Calculated properties

Task: estimate the DFT-r2SCAN result for Pt2Ag4Au5 (C2/m).
Answer: ε2^inter(3 eV) 8.4 and ε2^inter(5 eV) 5.0

Task: estimate the r2SCAN shifted to the HSE06 gap+SOC result for Ca₄BiAsBr₂ (P2/m, No. 10).
Answer: long-wavelength refractive index 2.54, high-frequency relative permittivity 6.45, RI at 589 nm 2.87, double refraction at long wavelengths 0.102, birefringence Δn at 589 nm 0.287 and threshold energy for direct absorption of 1 per micrometer 1.19 eV

Task: estimate the DFT-r2SCAN result for amorphous Si₀.₅₇Al₀.₃₃Y₀.₁O₁.₇₈₅ (remark: a learned potential made the glass).
Answer: energy of formation -3.061 eV per atom

Task: estimate the DFT-r2SCAN result for YScO₂(O₂) (Cm, No. 8).
Answer: lattice thermal conductivity along the most conductive direction at 300 K (BTE, r2SCAN) 13.73 W m⁻¹ K⁻¹

Q: What does DFT-HSE06 give for CuIrS₂ (P2/m, No. 10)?
A: The calculated Eg is 1.0 eV.

Task: estimate the r2SCAN+SOC result for FrPbF₃ (R3c, No. 161).
Answer: valence-band spin splitting 30 meV, α (VB spin splitting) 0.45 eV Å, CB spin splitting 230 meV and conduction-band spin-splitting coefficient α 1.4 eV Å

Q: What does DFT-r2SCAN give for Ca3Pt2In (Immm)?
A: The plasma frequency ωp is 4.34 eV, the root-mean-square Fermi velocity is 5.37 ×10⁵ m/s, the product of resistivity and mean free path is 15.3 ×10⁻¹⁶ Ω m², the smallest principal plasma frequency is 3.53 eV, the largest principal plasma frequency is 5.15 eV and the resistivity–mean free path product along the best axis is 11.6 ×10⁻¹⁶ Ω m².

Q: What does DFT-r2SCAN give for FeCu₆Zn₅ (Cmmm, No. 65)?
A: The Fe 3d electron count per atom (filled states) is 6.7, the occupied Fe 3d band center relative to the Fermi level is -3.14 eV, the Cu 3d electron count per atom (filled states) is 9.8, the occupied Cu 3d band center relative to the Fermi level is -3.46 eV, the Zn 3d electron count per atom (filled states) is 10 and the occupied Zn 3d band center relative to the Fermi level is -7.76 eV.